Calculated properties

Task: estimate the r2SCAN+SOC result for n-type carriers in MgCdTe<sub>2</sub> in R3m.
Answer: max. power factor/τ (Seebeck magnitude ≥ 100 μV/K, T = 900 K) 7.4 ×10¹⁰ W/(m K² s)

Q: What does r2SCAN with independent particles and G0W0's gap, at long wavelengths give for Ta<sub>2</sub>O<sub>3</sub>Br<sub>3</sub> in Amm2 (gap: G0W0, wavelength: 589, thickness: 500)?
A: The static refractive index in the independent-particle approximation is 1.88 and the zero-frequency birefringence at the independent-particle level is 0.145.

Task: estimate the r2SCAN+rVV10 result for the (102) surface of chalcopyrite magnesium silicon arsenide.
Answer: surface energy 0.87 J/m²

Q: What does r2SCAN+rVV10 and PBEsol+U give for CuMnInTe<sub>3</sub> in Cm?
A: The ε<sub>inf</sub> is 10.9, the ionic permittivity is 2.21, the n is 3.30, the optical anisotropy Δn is 0.078, the normal-incidence reflectivity from ε<sub>∞</sub> is 0.286 and the α<sub>e</sub> is 33.1 Å³ per formula unit.

Task: estimate the r2SCAN result for LiThF<sub>5</sub> in I4<sub>1</sub>/a.
Answer: shear modulus 40.0 GPa, Young's modulus (Y) 103 GPa, Poisson's ratio (μ) 0.29, calculated density 5.89 g/cm^3, bulk modulus under hydrostatic loading 82.6 GPa and universal anisotropy index (5G_V/G<sub>R</sub> + K<sub>V</sub>/K<sub>R</sub> − 6) 0.49

Task: estimate the r2SCAN result for Pd<sub>3</sub>Au<sub>3</sub>In in R-3m.
Answer: average atomic basin volume of palladium from Bader analysis 16.2 Å³, average atomic basin volume of gold from Bader analysis 20.6 Å³ and average atomic basin volume of indium from Bader analysis 16.9 Å³

Task: estimate the r2SCAN result for Ga<sub>3</sub>AlSeS<sub>5</sub> in Cm.
Answer: CBM effective mass 0.27 m0

Q: What does HSE06 give for a defect pair of a Ga atom occupying a Cd lattice site and a Cl atom occupying a Te lattice site (Ga<sub>Cd</sub>–Cl<sub>Te</sub>) in zinc-blende cadmium telluride in F-43m (remark: shallow levels aren't counted)?
A: The most positive stable net charge is 2 e and the minimum stable charge is 0 e.